[GGA-PBEsol] TiCoSn (space group P-62m): unit-cell volume = 137.7 Å³, number of atoms in the cell = 9
[PET-OMat-S (machine-learned potential)] Sr3Ca3Ge10 (space group C2, no. 5): unit-cell volume = 793.5 Å³, number of formula units Z = 2